| Crystal | Space group | Functional | Mean electronic relative permittivity | Mean linear thermal expansion coefficient at 300 K [10⁻⁶/K] | Mean Grüneisen parameter at 300 K | Heat capacity at constant pressure at 300 K [J/(mol K)] | Entropy at 298.15 K [J/(mol K)] | Long-wavelength refractive index (mean over directions) | experimental value |
|---|---|---|---|---|---|---|---|---|---|
| ordered MgTe0.5Se0.5 | Cm, no. 8 | DFT-PBEsol | 5.252 | 3.454 | 0.324 | 46.60 | 72.96 | 2.292 | - |
| NaCl-type MgSe | - | DFT-PBEsol | 6.635 | 16.78 | 1.708 | 48.24 | 66.22 | 2.576 | electronic permittivity = 5.95 (rock-salt), heat capacity = 47.98 J/(mol K) (rock salt, 298 K), standard entropy = 62.76 J/(mol K) (rock salt, 298 K), refractive index = 2.44 (rock salt, at 589 nm) |
| CsK3Br4 | Pm-3m | DFT-PBEsol | 2.614 | 41.97 | 1.713 | 209.92 | 422.08 | 1.617 | - |
| WMoBa2O8 | I-4, no. 82 | DFT-PBEsol | 3.627 | 12.20 | 1.168 | 236.4 | 307.1 | 1.904 | - |